Calculated properties

SnGa<sub>2</sub>MgAs<sub>4</sub> (space group I-42m), small electron polaron by r²SCAN+rVV10 (remark: no self-trapped carrier was found) → trapping energy 0.00 eV
Nb<sub>3</sub>Sb<sub>2</sub>Te<sub>5</sub> (space group I-43m), self-localized hole by r²SCAN (remark: no self-trapped carrier was found) → trapping energy 0.00 eV
CsSbH<sub>2</sub>Cl<sub>8</sub> (space group P-1), small electron polaron by r²SCAN+rVV10 → trapping energy 0.70 eV, level below conduction band 1.52 eV, distortion energy 0.82 eV
(NH<sub>4</sub>)<sub>2</sub>Mg<sub>3</sub>(SO<sub>4</sub>)<sub>3</sub>(OH)<sub>2</sub>·2H<sub>2</sub>O (space group Cmc2<sub>1</sub>), self-localized hole by r²SCAN+rVV10 → trapping energy 1.13 eV, level above valence band 2.81 eV, distortion energy 1.68 eV